Calculated properties

With MACE-MPA-0+D3(BJ) (machine-learned potential), we obtain for Ba3N3Si [R-3] an incompressibility of 53 GPa. With r2SCAN meta-GGA, we obtain for Cd3Zn3Se5Te [P3m1] a lattice parameter a of 4.213 angstrom, a length of lattice vector c of 20.86 angstrom, a density of 5.468 g/cc and a mean nearest-neighbour distance of 2.532 angstrom. Calculations on Ca4Mg4O(PO4)4F3 [C2] with r2SCAN meta-GGA yield a hole effective density of states (Nv) at room temperature of 1.2e+21 per cm³, a splitting between the top valence band and the next same-spin band of 0.00 eV and a splitting between the highest spin-up and highest spin-down valence states of 0.02 eV. Calculations on Fe2S4V [P-3m1] with r2SCAN meta-GGA yield a density of 3.50 g/cc, a ΔE vs. competing phases of 50 meV atom⁻¹, an atomization energy per atom of 4.43 eV atom⁻¹ and a total DOS at the Fermi energy of 0.65 per eV per atom. Calculations on AlLa2P3 [C2/c] with r2SCAN+SOC yield a valence-band spin splitting Δ_v of 0.00 meV, a valence-band spin-splitting coefficient α of 0.00 eV Å, an energy separation of the spin-split conduction bands of 0.00 meV and a k-linear conduction-band spin-splitting coefficient of 0.00 eV Å. In experiments on CuPd2Sn (cabriite), the density is 10.7 g/cm³. Calculations on CuPd2Sn [P4/mmm] with r2SCAN meta-GGA yield a lattice parameter a of 3.999 angstrom, a length of lattice vector c of 3.839 angstrom, a density of 10.68 g/cc and a mean nearest-neighbour distance of 2.772 angstrom. Calculations on ordered SiTe1.5S0.5 [Cm] with HSE06 hybrid DFT yield a theoretical bandgap energy of 1.38 eV. With r2SCAN meta-GGA, we obtain for GaO6SbZn2 [R3] an effective LO phonon energy ħω_LO of 66 meV. Calculations on Ni4O12P3Rb [Pnnm] with r2SCAN+U yield an electric field gradient V_zz at Rb of 7.29 ×10²¹ V/m², an EFG asymmetry (Rb) of 0.52, a modulus of the rubidium nuclear quadrupole coupling e²Qq/h of 23.5 MHz and a highest-frequency Rb NQR line of 12.3 MHz. Calculations on the (1 -1 0) facet of (C2H6)(CH4)(HCl)2(PClF2) [P1] with r2SCAN+rVV10 (remark: perhaps lowered by a distortion) yield a surface energy σ of 0.09 J/m². With r2SCAN meta-GGA, we obtain for CuPd2Sr3 [Pnma] an incompressibility of 37 GPa. Calculations on Sc5Tc2O12 [C2/m] with r2SCAN meta-GGA yield a hole effective density of states (Nv) at room temperature of 3.8e+20 per cm³, a splitting between the top valence band and the next same-spin band of 0.00 eV and a splitting between the highest spin-up and highest spin-down valence states of 0.20 eV. With r2SCAN with HSE06 band edges, we obtain for a substitutional Cl impurity at the O site in Li5O5Ta [C2/m] (site 4i at 0.16 0 0.82) (remark: further charges may be stable) an emission linewidth at room temperature for hole capture by the 0 charge state of 0.69 eV. Calculations on Ba3MgNp2O9 [C2] with r2SCAN+U yield an E_above_hull of 37 meV atom⁻¹ and a density of 7.53 g/cc. With r2SCAN meta-GGA, we obtain for K2O4TlV [Pmmn] an average volume of potassium atoms by Bader partitioning of 19.5 Å³, an average volume of thallium atoms by Bader partitioning of 30.1 Å³, an average volume of vanadium atoms by Bader partitioning of 7.5 Å³ and an average volume of oxygen atoms by Bader partitioning of 17.6 Å³. Calculations on F9SbSn3 [Pbcm] with r2SCAN meta-GGA yield a m_h* along c of 0.92 m_e, an effective mass of holes in the a direction of 2.3 m_e and a hole effective mass along b of 3.2 m_e.